CdZnO₂ (I4̄2d, #122) was studied in r2SCAN, where its E_f equals -1.41 eV per atom. Conduction-band electrons in YbZn₂Sb₂ (P3̄m1, #164) was studied in r2SCAN + spin-orbit coupling (remark: The undoped crystal's own electrons and holes change the coefficient by 10 μV/K or more up to 10²⁰ per cm³ at 300 K, up to 10²¹ at 600 K and up to 10²¹ at 900 K, and the second set's often at heavier doping and lower temperature too. Those values hang on the overlap, and on giving electrons and holes the same relaxation time. r2SCAN can close a real gap), where its S at carrier concentration 1e+18 cm⁻³ and T = 300 K equals -46 μV/K, its S at carrier concentration 1e+19 cm⁻³ and T = 300 K equals -46 μV/K, its S at carrier concentration 1e+20 cm⁻³ and T = 300 K equals -45 μV/K and its S at carrier concentration 1e+21 cm⁻³ and T = 300 K equals -32 μV/K. Within r2SCAN+rVV10, a tetragonal Ba₂SnO₄(001)/tetragonal CaHBr(001) stack is found to have a work of interfacial separation of 0.248 J/m^2, a d_min (film–substrate) of 3.32 Å and an interface dipole potential of -0.211 eV. Within r2SCAN, Ti₃NiPd₃As₄ (Pm, #6) (remark: metallic, and in good metals electrons carry most of the heat) is found to have a Pugh ratio (K/G) of 2.66, a longitudinal sound velocity of 5.23 km s⁻¹, a transverse speed of sound of 2.62 km s⁻¹, a mean acoustic wave velocity of 2.94 km s⁻¹, a characteristic Debye temperature Θ of 346 K and a lower limit of lattice thermal conductivity of 0.91 W m-1 K-1. Within r2SCAN, La2MgIr4Ge3 (P-4m2) is found to have a K0 of 147 GPa. TiCu₉ (C2/m, #12) was studied in r2SCAN, where its CIE L* equals 85, its a* value equals -3, its CIELAB yellow-blue coordinate b* equals 2 and its chroma in the CIE L*a*b* colour space equals 3. Within r2SCAN+rVV10, an orthorhombic TiSi(210)/tetragonal Ca₄P₂O(001) stack is found to have a d_min (film–substrate) of 2.43 Å and an interface dipole potential of 2.01 eV. Within SevenNet-0 (machine-learned potential), Mg₂Sc₂Cu (I4/mmm, #139) is found to have a min. optical phonon freq. at Γ (imag. as negative) of 94.61 1/cm. Within r2SCAN, La6Zn5 (Immm) is found to have a resistivity–mean free path product along the worst axis of 21.0 ×10⁻¹⁶ Ω m². Pd₉AgSb₂ (P4/mmm, #123) was studied in r2SCAN, where its g(EF) equals 0.48 per eV per atom. BaSrMgSb₂ (Cmc2₁, #36) was studied in r2SCAN+rVV10, where its number of 5p electrons per barium atom in filled states equals 6.0, its occupied Ba 5p band center relative to the valence band maximum equals -13.65 eV, its number of 5s electrons per antimony atom in filled states equals 1.8, its occupied Sb 5s band center relative to the valence band maximum equals -8.42 eV, its number of 5p electrons per antimony atom in filled states equals 4.9 and its occupied Sb 5p band center relative to the valence band maximum equals -1.49 eV. YAuTe2 (Amm2) was studied in HSE06 + spin-orbit coupling, where its thermopower S (undoped, c direction, 300 K) equals 2 μV/K, its thermopower S (undoped, c direction, 600 K) equals 10 μV/K and its thermopower S (undoped, c direction, 900 K) equals 45 μV/K. C24H22CuN4O8 (P-1) was studied in HSE06, where its theoretical band-gap energy equals 3.93 eV. Within r2SCAN, LaIrAs (I41md) is found to have a N(EF) including spin-orbit coupling of 0.56 per eV per atom. Within r2SCAN with HSE06 band edges, tantalum substituting for titanium in RbTiO(PO₄) (Pna2₁, #33) (Wyckoff site 4a, (x, y, z) = (0.13, 0.5, 0.57), atomic chemical potentials minimizing the defect formation energy) (remark: further charges may be stable; Its formation energy is below zero at every Fermi level, so either the crystal takes up this defect in bulk, or a competing phase that would limit it isn't listed) is found to have a formation energy E_f of the defect with charge +1 for a Fermi level at the top of the valence band of -4.07 eV and a formation energy E_f of the defect with charge 0 for a Fermi level at the top of the valence band of -0.44 eV. Within r2SCAN, YRhIn2 (Cmcm) is found to have a resistivity–mean free path product along the worst axis of 16.6 ×10⁻¹⁶ Ω m². La₃ZnAlS₇ (P6₃, #173) was studied in r2SCAN, where its Pugh ratio (K/G) equals 2.04, its longitudinal sound velocity equals 4.74 km s⁻¹, its transverse speed of sound equals 2.58 km s⁻¹, its mean acoustic wave velocity equals 2.88 km s⁻¹, its characteristic Debye temperature Θ equals 300 K and its lower limit of lattice thermal conductivity equals 0.68 W m-1 K-1. V₃Cr₂ (I4/mmm, #139) was studied in r2SCAN, where its CIE L* equals 80, its a* value equals 0.00, its CIELAB yellow-blue coordinate b* equals 1 and its chroma in the CIE L*a*b* colour space equals 1. Sb₄Se₃S₃ (P2₁/m, #11) was studied in r2SCAN+rVV10, where its mass per unit volume equals 5.16 g/cm³, its E_compound − E_competing phases equals 1 meV atom⁻¹ and its cohesive energy (E_coh) equals 3.15 eV per atom. KNiScCl₆ (P312, #149) was studied in r2SCAN+U+rVV10, where its Ni magnetic moment equals 1.69 Bohr magnetons and its Cl magnetic moment equals 0.04 Bohr magnetons. Within r2SCAN+U, CrVMoO₇ (P1̄, #2) is found to have an E_f of -2.18 eV per atom. Within r2SCAN, Rb₃Gd(BO₃)₂ (P3̄m1, #164) is found to have an electron band mass of 0.55 m_e. Within HSE06, SrScCuTe₃ (P2₁/m, #11) is found to have a theoretical minimum vertical band gap of 0.934 eV. Pd₅Pt₄Au (P4/mmm, #123) was studied in r2SCAN, where its real part of the dielectric function at 633 nm equals -20 and its imaginary part of the dielectric function at 633 nm equals 20.